Simulation summary

According to r²SCAN+rVV10 with HSE06 band edges, Li on Hg's site in HgGa4Sb4Te (R3m) (in the growth that favours it most) has a formation energy with Fermi level in mid gap of 0.30 eV.
According to r²SCAN+rVV10 with HSE06 band edges, a Li_Ca center in CaCdSn₂Se₄ (P2/m) (growth conditions giving the lowest defect formation energy) has a formation energy with Fermi level in mid gap of -0.11 eV.
According to r²SCAN with HSE06 band edges, a Hᵢ center in ordered Mg₀.₅Cd₀.₅O (R3m) (growth conditions giving the lowest defect formation energy) has a formation energy with Fermi level in mid gap of -0.18 eV.
According to r²SCAN+rVV10 with HSE06 band edges, Ag vacancy in Ag3SbSe4 (Pmn21) (site 4b at 0.2 0.28 0.37, in the growth that favours it most) has a formation energy with Fermi level in mid gap of 0.44 eV.
According to r²SCAN+rVV10 with HSE06 band edges, a V_N center in CuC₂N₃ (Cmcm) (equilibrated with the material's decomposition phases, lattice site 4c (0, 0.28, 0.25)) has a formation energy with Fermi level in mid gap of 2.22 eV.
At the r²SCAN with HSE06 band edges level, C on N's site in alpha-NaFeO2-type SrHfN2 (R-3m) (in the growth that favours it most) (remark: further charges may be stable) shows a formation energy with Fermi level in mid gap of 2.11 eV.
According to r²SCAN with HSE06 band edges, N on S's site in CuGaOS (P21/c) (in the growth that favours it most) has a formation energy with Fermi level in mid gap of 2.30 eV.
According to r²SCAN+rVV10 with HSE06 band edges, a F_Te center in Cu₂InAlTe₄ (I4̄2m) (growth conditions giving the lowest defect formation energy) has a formation energy with Fermi level in mid gap of 2.37 eV.
At the r²SCAN with HSE06 band edges level, a C_O center in Nb₂O₂(SO₄)₃ (Pna2₁) (Wyckoff position 4a at (0.21, 0.47, 0.04), chemical potentials most favourable to the defect) shows a formation energy with Fermi level in mid gap of 4.56 eV.
According to r²SCAN with HSE06 band edges, a Hᵢ center in Ba₂LaNbO₆ (C2/m) (growth conditions giving the lowest defect formation energy) has a formation energy with Fermi level in mid gap of 0.45 eV.
At the r²SCAN with HSE06 band edges level, a V_F center in cubic KY₃F₁₀ (48h site at (0, 0.17, 0.17), under the most favorable growth conditions for the defect) (remark: further charges may be stable) shows a formation energy with Fermi level in mid gap of -1.90 eV.
At the r²SCAN with HSE06 band edges level, a Fe_Mg center in Sr₃Mg₂Cu₂As₄ (P3̄m1) (growth conditions giving the lowest defect formation energy) shows a formation energy with Fermi level in mid gap of 0.61 eV.
According to r²SCAN with HSE06 band edges, a Sn_Bi center in Bi₁₄O₁₆(SeO₄)₅ (C2) (equilibrated with the material's decomposition phases, lattice site 4c (0.24, 0, 0.82)) has a formation energy with Fermi level in mid gap of 1.16 eV.
At the r²SCAN with HSE06 band edges level, a Sb_Sn center in half-Heusler TaCoSn (F4̄3m) (growth conditions giving the lowest defect formation energy) (remark: further charges may be stable) shows a formation energy with Fermi level in mid gap of -0.52 eV.
At the r²SCAN with HSE06 band edges level, a Sr_Bi center in Sr₂Bi₂O₂S₃ (C2/m) (growth conditions giving the lowest defect formation energy) shows a formation energy with Fermi level in mid gap of 0.77 eV.
According to r²SCAN with HSE06 band edges, a S_B center in Cu₂B₂SeS₃ (C2) (growth conditions giving the lowest defect formation energy) (remark: further charges may be stable) has a formation energy with Fermi level in mid gap of 3.84 eV.
According to r²SCAN+rVV10 with HSE06 band edges, a Biᵢ center in BiIn₃S₄ (Cc) (growth conditions giving the lowest defect formation energy) (remark: further charges may be stable) has a formation energy with Fermi level in mid gap of 1.01 eV.
At the r²SCAN with HSE06 band edges level, a Nᵢ center in Mg₃N₂ (Ia3̄) (growth conditions giving the lowest defect formation energy) (remark: further charges may be stable) shows a formation energy with Fermi level in mid gap of 3.00 eV.
At the r²SCAN with HSE06 band edges level, Si vacancy in chalcopyrite ZnSiP2 (I-42d) (in the growth that favours it most) (remark: further charges may be stable) shows a formation energy with Fermi level in mid gap of 2.55 eV.
According to r²SCAN+rVV10 with HSE06 band edges, a Zr_Nd center in KNdS₂ (R3̄m) (growth conditions giving the lowest defect formation energy) (remark: further charges may be stable) has a formation energy with Fermi level in mid gap of -0.63 eV.
At the r²SCAN with HSE06 band edges level, a Tm_Ba center in K2NiF4-type Ba₂ZrO₄ (growth conditions giving the lowest defect formation energy) (remark: further charges may be stable) shows a formation energy with Fermi level in mid gap of 0.16 eV.
According to r²SCAN with HSE06 band edges, S on N's site in Sm2O2(CN2) (P-3m1) (in the growth that favours it most) (remark: further charges may be stable) has a formation energy with Fermi level in mid gap of 4.16 eV.
At the r²SCAN+rVV10 with HSE06 band edges level, a V_Te center in ordered Cd₀.₅Zn₀.₅Te (I4̄2d) (growth conditions giving the lowest defect formation energy) shows a formation energy with Fermi level in mid gap of 1.79 eV.
According to r²SCAN with HSE06 band edges, an O_P center in chalcopyrite ZnSnP₂ (growth conditions giving the lowest defect formation energy) (remark: further charges may be stable) has a formation energy with Fermi level in mid gap of 2.03 eV.